DFT results

Q: What does TASK give for La5Ru2Zn (Fmmm)?
A: The density of states within about 0.4 eV of the Fermi level is 0.838 states/eV per atom.

Task: estimate the r2SCAN+rVV10 result for Rb2AgBi (Cmcm).
Answer: hole mass (along c) 1.9 m_e, hole mass (along b) 2.3 m_e and hole mass (along a) 4.9 m_e

Task: estimate the r2SCAN with spin–orbit coupling result for hole carriers in delta-GaSe.
Answer: Seebeck coefficient at 300 K (doping 1e+18 per cm³) 457 μV/K and Seebeck coefficient at 300 K (doping 1e+21 per cm³) 20 μV/K

Q: What does r2SCAN+rVV10 give for Y6BiAs2Se3 (C2/m)?
A: The reflectance (450 nm) is 30 %, the reflectance (550 nm) is 23 %, the reflectance (633 nm) is 19 % and the reflectance (650 nm) is 18 %.

Task: estimate the r2SCAN+rVV10 with HSE06 band edges result for P41212 SiO2(001) on P41212 TeO2(100).
Answer: valence offset (film less substrate) -2.12 eV and conduction offset (film less substrate) 1.31 eV

Task: estimate the HSE06 hybrid DFT result for BaRh2O6 (P-31m).
Answer: calculated least direct gap 1.43 eV

Q: What does r2SCAN meta-GGA give for Rb2NiAuO4 (Amm2)?
A: The bulk modulus is 35 GPa.

Task: estimate the r2SCAN meta-GGA result for MnPd5Si (P4/mmm).
Answer: net magnetic moment 0.00 μB/atom

Task: estimate the r2SCAN meta-GGA result for Zr3TiSb4 (R3).
Answer: nearest neighbours (Ti–Sb) 2.86 Å and nearest neighbours (Zr–Sb) 2.93 Å

Q: What does r2SCAN+rVV10 give for KSbPo2 (C2/c)?
A: The energy above hull is 48 meV/atom, the cohesive energy is 2.58 eV/atom, the density is 5.91 g/cm³ and the formation energy with spin-orbit coupling is -0.383 eV/atom.

Task: estimate the r2SCAN+rVV10 result for NaNdSe2 (R-3m).
Answer: isochoric specific heat at 298 K 0.297 J/(g K)

Task: estimate the PET-OMAD-S (machine-learned potential) result for HfV3In2C2 (P3m1) (remark: without LO-TO splitting).
Answer: highest zone-center phonon frequency 684 cm-1